Computed values

DFT (r2SCAN) predicts that monoclinic LaTaO4 has a C_V at 50 K of 22.8 J/(mol K), a C_V at 100 K of 54.0 J/(mol K), a C_V at 200 K of 96.0 J/(mol K), a C_V at 298 K of 117.6 J/(mol K), a C_V at 600 K of 139.8 J/(mol K) and a C_V at 1000 K of 145.8 J/(mol K). DFT (r2SCAN) predicts that Zr3Ni4Bi4 [I-42m] has a C_V at 50 K of 87 J/(mol K), a C_V at 100 K of 185 J/(mol K), a C_V at 200 K of 245 J/(mol K), a C_V at 298 K of 261 J/(mol K), a C_V at 600 K of 271 J/(mol K) and a C_V at 1000 K of 273 J/(mol K). DFT (r2SCAN) gives Sr3Ga3NbSi2O14 [P321] a C_V at 50 K of 76 J/(mol K), a C_V at 100 K of 189 J/(mol K), a C_V at 200 K of 334 J/(mol K), a C_V at 298 K of 416 J/(mol K), a C_V at 600 K of 520 J/(mol K) and a C_V at 1000 K of 552 J/(mol K). DFT (r2SCAN) predicts that Ba3SrIrO6 [R-3c] has a C_V at 50 K of 60 J/(mol K), a C_V at 100 K of 128 J/(mol K), a C_V at 200 K of 206 J/(mol K), a C_V at 298 K of 238 J/(mol K), a C_V at 600 K of 264 J/(mol K) and a C_V at 1000 K of 271 J/(mol K).